Calculated properties

Y2RhNiAl, (100) slab, ≈8-Å-thick layer with the outermost Al substituted by In, indices in the ordered crystal's lattice basis by PBEsol+DMFT => Sommerfeld constant 7.915 mJ/(mol K²)
CaCuAlGe2 (I-4m2) by DFT (r2SCAN) => hull distance 68 meV per atom, cohesive energy (E_coh) 3.85 eV atom⁻¹, DOS at the Fermi level 0.35 per eV per atom, band value of the electronic specific heat coefficient 4.20 mJ/(mol K²), ρ_calc 4.96 g/cm3
BaRhZnGa2 (P4/mmm, #123) by DFT (r2SCAN) => hull distance 44 meV per atom, cohesive energy (E_coh) 3.47 eV atom⁻¹, DOS at the Fermi level 0.65 per eV per atom, band value of the electronic specific heat coefficient 7.70 mJ/(mol K²), ρ_calc 6.53 g/cm3
Th4CSe3 (Cmmm, #65) by DFT (r2SCAN) => hull distance 47 meV per atom, cohesive energy (E_coh) 6.32 eV atom⁻¹, DOS at the Fermi level 0.66 per eV per atom, band value of the electronic specific heat coefficient 12.48 mJ/(mol K²), ρ_calc 9.86 g/cm3, formation energy E_f calculated with spin–orbit coupling (SOC) -1.440 eV atom⁻¹
MgMn2S4 (P2/m) by DFT (r2SCAN) => phonon contribution to the entropy (T = 50 K) 18.9 J/(mol K), phonon contribution to the entropy (T = 100 K) 59.5 J/(mol K), phonon contribution to the entropy (T = 200 K) 138.6 J/(mol K), phonon contribution to the entropy (T = 298 K) 198.1 J/(mol K), phonon contribution to the entropy (T = 600 K) 312.9 J/(mol K), phonon contribution to the entropy (T = 1000 K) 401.1 J/(mol K)
Pt3CuAs8 (R-3, #148) by DFT (r2SCAN) => hull distance 53 meV per atom, cohesive energy (E_coh) 4.05 eV atom⁻¹, DOS at the Fermi level 0.31 per eV per atom, band value of the electronic specific heat coefficient 8.9 mJ/(mol K²), ρ_calc 9.58 g/cm3, formation energy E_f calculated with spin–orbit coupling (SOC) -0.389 eV atom⁻¹
Mg6HgPb2 (P-62m, #189) by DFT (r2SCAN) => hull distance 31 meV per atom, cohesive energy (E_coh) 1.98 eV atom⁻¹, DOS at the Fermi level 0.20 per eV per atom, band value of the electronic specific heat coefficient 4.23 mJ/(mol K²), ρ_calc 6.02 g/cm3, formation energy E_f calculated with spin–orbit coupling (SOC) -0.190 eV atom⁻¹
CaY2Cu4Ga2 (C2/m, #12) by DFT (r2SCAN) => hull distance 51 meV per atom, cohesive energy (E_coh) 3.88 eV atom⁻¹, DOS at the Fermi level 0.52 per eV per atom, band value of the electronic specific heat coefficient 11.07 mJ/(mol K²), ρ_calc 5.91 g/cm3
V2B (I4/mcm, #140), at p = 20 GPa by PBEsol+DMFT => Sommerfeld constant 4.818 mJ/(mol K²)
ordered CdSe0.8S0.2 (P3m1, #156) by r²SCAN+rVV10 => heat capacity at 50 K and constant volume 21.2 J/(mol K), heat capacity at 100 K and constant volume 36.0 J/(mol K), heat capacity at 200 K and constant volume 45.4 J/(mol K), heat capacity at 298 K and constant volume 47.8 J/(mol K), heat capacity at 600 K and constant volume 49.4 J/(mol K), heat capacity at 1000 K and constant volume 49.6 J/(mol K)
MgSc3Pd2 (P4/mmm, #123) by PBEsol+DMFT => Sommerfeld constant 9.522 mJ/(mol K²)
SbSiTe3 (R-3, #148) by r²SCAN+rVV10, harmonic => first phonon band gap edge ratio from r2SCAN (upper/lower, 1 when there is no gap) 1.48, DFT-r2SCAN zero point energy 25.8 meV per atom, harmonic vibrational entropy at 298 K from r2SCAN 213.0 J/(mol K)